[r2SCAN+rVV10] LuCuAl [P-62m]: unit-cell volume (9 atoms) = 159.2 Å³, volume per atom = 17.69 Å³
[r2SCAN] orthorhombic Mg₆GaSn [Amm2, #38]: unit cell volume = 345.9 Å³, number of formula units Z = 2, volume per atom = 21.62 Å³
[PBE+U] Ba3V2P4O18 [P-1]: cell volume (Z = 1) = 397.7 Å³
[r2SCAN] tetragonal NaAgSe [P4/nmm, #129]: conventional cell volume = 130.1 Å³, number of atoms in the cell = 6, volume per atom = 21.69 Å³
[r2SCAN] tetragonal Sc₂Re₃Si₄ [P4₁2₁2, #92]: unit cell volume = 539.3 Å³, number of formula units Z = 4, volume per atom = 14.98 Å³
[SevenNet-l3i5+D3(BJ) (machine-learned potential)] rock-salt KF: unit cell volume = 152.7 Å³, number of atoms in the cell = 8
[PET-OMAD-S (machine-learned potential)] CaScPt2Ga2 [P-3m1]: cell volume V (Z = 1) = 113.1 Å³, volume per atom = 18.85 Å³
[BLYP] cubic Ba₂ZrTiO₆ [Fm-3m, #225]: volume of the conventional unit cell = 582.4 Å³, number of formula units Z = 4
[BLYP] cubic BaTaO₃ [Pm-3m, #221]: conventional cell volume (5 atoms) = 72.53 Å³
[r2SCAN+U+rVV10] CrICl2 [C2/m]: cell volume = 422.9 Å³, number of atoms in the cell = 16, volume per atom = 26.43 Å³
[r2SCAN] monoclinic SrHf(AsO₄)₂ [C2/m, #12]: unit cell volume (24 atoms) = 356.4 Å³, volume per atom = 14.85 Å³
[PBE] tetragonal InS [I4/mcm, #140]: unit cell volume = 420.7 Å³, number of formula units Z = 8, volume per atom = 26.30 Å³